DFT results

Formula  Symmetry  Case  Method  HSE06+SOC band gap of the bands used (negative for band overlap) [eV]
Tl₂Ga₄Te₉  P4/m  temperature: 600, bands: hse06, doping: 19  r2SCAN's bands fitted to HSE06's (with spin-orbit coupling)  1.21
BaSrO2  R-3m  temperature: 600, bands: hse06, doping: 21  r2SCAN's bands fitted to HSE06's (with spin-orbit coupling)  3.94